r2SCAN predicts that holes trapped by the film itself in melt-quenched amorphous Ti33.33O66.67 (average over sites) (remark: the same calculation in HSE06 failed its lab check; a learned potential made the glass) has a transition level above valence band (+2/+1) of 1.22 eV, a transition level above valence band (+1/0) of 0.43 eV and a transition level above valence band (+2/0) of 0.83 eV.
r2SCAN gives tetragonal Ca5 Cu3 (P4/mmm, no. 123) a resistivity times mean free path along worst axis of 15.4 ×10⁻¹⁶ Ω m².
r²SCAN+U gives rhombohedral Mo2O3 (molybdenum sesquioxide) (R-3c, no. 167) a lead of the best altermagnetic order over the best other of -195.1 meV per magnetic atom.
r2SCAN predicts that orthorhombic Mg14 Ni1 Y1 (Amm2, no. 38) has an interband ε2 (3 eV) of 5.2 and an interband ε2 (5 eV) of 1.4.
r2SCAN predicts that LaYSb2Se6 (Pmn21) has a volume of 28 Å³ per atom.
HSEsol gives the (110) tetragonal Cu1 In1 Sn2 surface (P4/mmm, no. 123) (slab thickness = 6.8 Å) a theoretical band gap of 0.0 eV.
r2SCAN predicts that hexagonal Ca2 Cu1 Ge3 (P6/mmm, no. 191) has an absorption of a small sphere in water (400 to 700 nm) of 8.9 μm²/μm³ and an absorption of a small sphere in water (700 to 1350 nm) of 8.2 μm²/μm³.
r²SCAN+rVV10 gives monoclinic In2Ge2O7(110) with a tetragonal TiAl3(112) overlayer a shortest distance across of 1.87 Å and an interface dipole of -0.496 eV.
r²SCAN+rVV10 gives cubic As4 Sn3 (P-43m, no. 215) a mean on site force constant (Sn) of 155 N/m and a mean on site force constant (As) of 124 N/m.
r²SCAN+U shifted to the HSE06 gap gives rhombohedral Cr2O3 (chromic oxide) (R-3c, no. 167) an onset of direct absorption at 1 per μm of 4.57 eV, a theoretical onset above band gap of 0.04 eV, an onset of direct absorption at 10 per μm of 4.65 eV, a direct absorption at 589 nm of 0.00 per μm and an efficiency of an ideal solar cell 0.5 μm thick by direct absorption of 0.0 %.
r2SCAN predicts that tetragonal Mn2 Ni9 Sn1 (P4/mmm, no. 123) has a net moment of 1.0 μB per atom.
r²SCAN+rVV10 predicts that orthorhombic Al1 Sb1 Y2 (Amm2, no. 38) has an electrons per atom (filled shells, Sb 5p) of 3.6 and a band centre from the Fermi level (filled shells, Sb 5p) of -3.52 eV.
r²SCAN+U gives rhombohedral Cu1 O4 V1 Zn1 (R3, no. 146) a Young's modulus of 55 GPa.
r²SCAN+rVV10 predicts that RbPbZnBr5 (C2/c) has an energy above hull of 48 meV/atom, a cohesive energy of 2.88 eV/atom, a density of 4.40 g/cm³ and a formation energy with spin-orbit coupling of -1.217 eV/atom.
r2SCAN gives LaZr5 (P-6m2) a mean Bader basin volume (La) of 27.6 Å³ and a mean Bader basin volume (Zr) of 24.4 Å³.
r2SCAN predicts that monoclinic F1 Hf1 O4 V1 (C2/m, no. 12) has a mean Bader charge (Hf) of 2.83 e, a mean Bader charge (V) of 2.32 e, a mean Bader charge (O) of -1.10 e and a mean Bader charge (F) of -0.76 e.
r²SCAN+DMFT at 600 K with a fixed double counting, paramagnetic gives tetragonal CrS2 (chromium disulfide) (I-42d, no. 122) (double counting: fixed, bands: r2scan, kelvin: 600) a paramagnet's gap by DMFT of 0.0 eV, a lasting local moment by DMFT of 1.46 μB and an instantaneous local moment by DMFT of 2.33 μB.
r2SCAN gives cubic Nb1 Np1 O6 Rb2 (Fm-3m, no. 225) a theoretical band gap of 0.8 eV.
PBEsol predicts that tetragonal Bi1 Gd4 S4 Sb1 (P4/mmm, no. 123) has a net moment of 2.8 μB per atom.
r2SCAN predicts that tetragonal Cd1 Cl1 K4 O15 V5 (P4, no. 75) has an electronic permittivity of 3.31, an ionic permittivity of 11.7, a refractive index of 1.82, a birefringence of 0.221, a reflectance below the gap of 0.085 and an electronic polarisability of 45.8 Å³ per formula unit.
r2SCAN gives monoclinic Cd3 Cu1 In1 S5 (C2, no. 5) a density of 4.74 g/cm³, an energy above competing phases of 35 meV/atom and a cohesive energy of 3.13 eV/atom.
r²SCAN+SOC gives K2MnVF6 (Fm-3m) a spin magnetisation of 0.16 T.
r²SCAN+rVV10 gives triclinic In2 K4 S5 (P-1, no. 2) an energy above hull of 3 meV/atom, a cohesive energy of 3.45 eV/atom and a density of 2.88 g/cm³.
r²SCAN with HSE06 band edges gives Sb on Si's site in BaRh2Si9 (C2/c) (site 4e at 0 0.75 0.25) (remark: further charges may be stable) a transition level above valence band (+1/0) of 0.33 eV and a transition level below conduction band (+1/0) of 0.01 eV.
r2SCAN gives Zr2Pt2GaBi (I-42d) (at 600 K) a cubic forces at classical thermal displacements percent of harmonic of 20, a four phonon percent of heat carrying phonons scattering of 6 and a tunnelling percent of conductivity of 5.
r²SCAN+U predicts that La3MnON4 (I4/mcm) has a volume of 15 Å³ per atom.
r2SCAN predicts that monoclinic Ag1 Au3 Ba4 (Pm, no. 6) has a shear modulus of 12.7 GPa, a Young's modulus of 33.5 GPa, a Poisson ratio of 0.32, a density of 7.60 g/cm³, a hydrostatic bulk modulus of 30.7 GPa and a universal anisotropy index of 0.54.
r²SCAN+rVV10 predicts that La4Sb2AsN2 (C2/m) has an elastic constant (C46) of -2.5 GPa.
r2SCAN predicts that orthorhombic antiperovskite Ca3SiO (Pnma, no. 62) (under uniaxial strain of -2.25% in the [100] direction) has an energy relative to the unstrained cell of 4.536 meV/atom and a uniaxial stress, positive in tension of -3.008 GPa.
r²SCAN with HSE06 band edges predicts that the Li_Ca defect in scheelite calcium tungsten oxide (in the growth regime where the defect forms most readily) has a formation energy with Fermi level at valence band top (charge +1) of 2.06 eV, a formation energy with Fermi level at valence band top (charge 0) of 2.50 eV and a formation energy with Fermi level at valence band top (charge -1) of 3.50 eV.
r2SCAN gives monoclinic Ag1 Ir3 La6 (P2_1/m, no. 11) an energy of formation of -0.7 eV per atom.
r²SCAN+rVV10 predicts that tetragonal Al1 Ga1 Se4 Sr1 (P4/nbm, no. 125) (for T = 600 K) has a lattice thermal conductivity (a) of 1.0 W/(m K), a lattice thermal conductivity (b) of 1.0 W/(m K) and a lattice thermal conductivity (c) of 2.2 W/(m K).